First-principles data

Q: What does vdW-DF-cx give for orthorhombic europium(III) fluoride?
A: The volume of the unit cell is 203.5 Å³ and the number of atoms in the cell is 16.

Q: What does DFT (r2SCAN) give for BaSrBe₄N₄ in P4/m?
A: The volume of the unit cell (10 atoms) is 127.9 Å³.

Task: estimate the DFT (r2SCAN) result for MoLuO<sub>4</sub>Br in #2.
Answer: volume of the unit cell (14 atoms) 240.5 Å³ and volume per atom 17.18 Å³

Task: estimate the DFT (r2SCAN) result for WSn<sub>6</sub>La<sub>17</sub>O<sub>36</sub> in #1.
Answer: volume of the unit cell 1052 Å³ and number of atoms in the cell 60

Q: What does PBE+U give for MnBeKF<sub>6</sub> in #11?
A: The volume of the unit cell (Z = 2) is 237.4 Å³.

Q: What does DFT (r2SCAN) give for CuCoO2 in P63/mmc?
A: The volume of the unit cell (Z = 2) is 78.16 Å³ and the volume per atom is 9.770 Å³.

Task: estimate the DFT-PBE result for PrSCl in #14.
Answer: volume of the unit cell 341.0 Å³ and number of atoms in the cell 12

Task: estimate the DFT (r2SCAN) result for CaNa<sub>2</sub>O<sub>2</sub> in #122.
Answer: volume of the unit cell 322.4 Å³, number of atoms in the cell 20 and volume per atom 16.12 Å³

Q: What does r2SCAN+D3(BJ) give for Ge<sub>3</sub>Si in #156?
A: The volume of the unit cell is 174.7 Å³ and the number of atoms in the cell is 8.

Task: estimate the DFT (r2SCAN) result for GaInBa<sub>2</sub>O<sub>5</sub> in #8.
Answer: volume of the unit cell 291.1 Å³ and number of atoms in the cell 18

Q: What does DFT-PBEsol give for SnAl<sub>2</sub>Mn<sub>3</sub> in #164?
A: The volume of the unit cell is 79.64 Å³, the number of atoms in the cell is 6 and the volume per atom is 13.27 Å³.

Q: What does DFT (r2SCAN) give for BeNiHf<sub>2</sub>Si<sub>2</sub> in #187?
A: The volume of the unit cell (Z = 1) is 88.26 Å³.

Q: What does r2SCAN+rVV10 give for Fe<sub>2</sub>Te in #164?
A: The volume of the unit cell is 114.1 Å³ and the number of atoms in the cell is 6.

Task: estimate the DFT-PBEsol result for Pb2Hg2SeTe3 in P-4m2.
Answer: volume of the unit cell 305.3 Å³, number of formula units Z 1 and volume per atom 38.17 Å³

Task: estimate the DFT (r2SCAN) result for SnMoNb<sub>14</sub> in #123.
Answer: volume of the unit cell 289.3 Å³, number of formula units Z 1 and volume per atom 18.08 Å³

Task: estimate the DFT-PBEsol result for AlPdMg<sub>2</sub> in #216.
Answer: volume of the unit cell (16 atoms) 262.2 Å³

Q: What does MACE-MPA-0 (machine-learned potential) give for SnTiCa<sub>2</sub>O<sub>6</sub> in #38?
A: The volume of the unit cell (20 atoms) is 278.7 Å³.

Q: What does DFT-PBEsol give for Ti2Cr2C3 in C2/m?
A: The volume of the unit cell (Z = 2) is 142.4 Å³.

Task: estimate the PBE+U result for NaV6O15F in Amm2.
Answer: volume of the unit cell 529.0 Å³ and number of atoms in the cell 46

Task: estimate the PET-OMat-S (machine-learned potential) result for V2TiO5 in Cmcm.
Answer: volume of the unit cell 381.9 Å³, number of formula units Z 4 and volume per atom 11.93 Å³

Q: What does PBE+U give for MnZnCdO<sub>4</sub> in #91?
A: The volume of the unit cell (Z = 4) is 337.1 Å³.

Q: What does DFT (r2SCAN) give for Pd<sub>3</sub>Ti<sub>2</sub>Zr in #123?
A: The volume of the unit cell (6 atoms) is 97.86 Å³ and the volume per atom is 16.31 Å³.

Task: estimate the DFT (LDA) result for Cu<sub>2</sub>Sr in #227.
Answer: volume of the unit cell (24 atoms) 424.0 Å³

Task: estimate the mBEEF result for TiHfNS in #186.
Answer: volume of the unit cell 105.3 Å³ and number of atoms in the cell 8

Q: What does r2SCAN+U give for MgMnGaO4 in P4122?
A: The volume of the unit cell is 297.6 Å³ and the number of atoms in the cell is 28.

Task: estimate the MACE-MPA-0 (machine-learned potential) result for BiLi<sub>2</sub>AsO<sub>6</sub> in #83.
Answer: volume of the unit cell 116.8 Å³, number of formula units Z 1 and volume per atom 11.68 Å³

Task: estimate the DFT (r2SCAN) result for stannite copper cadmium tin selenide.
Answer: volume of the unit cell (16 atoms) 393.4 Å³

Task: estimate the TM result for CaB<sub>2</sub>SiO<sub>6</sub> in #148.
Answer: volume of the unit cell (hexagonal axes, 30 atoms) 283.9 Å³ and volume per atom 9.465 Å³

Q: What does rev-vdW-DF2 give for PbSrPI in #160?
A: The volume of the unit cell (hexagonal axes, Z = 3) is 397.0 Å³.

Task: estimate the DFT (r2SCAN) result for Lu<sub>3</sub>S<sub>4</sub> in #139.
Answer: volume of the unit cell 305.3 Å³ and number of formula units Z 2

Q: What does PET-OMat-S (machine-learned potential) give for Al<sub>4</sub>Ni<sub>3</sub>Pd in #123?
A: The volume of the unit cell (Z = 1) is 101.3 Å³.

Task: estimate the MACE-MPA-0 (machine-learned potential) result for Li4ZnCd3As4 in P-43m.
Answer: volume of the unit cell 244.4 Å³ and number of formula units Z 1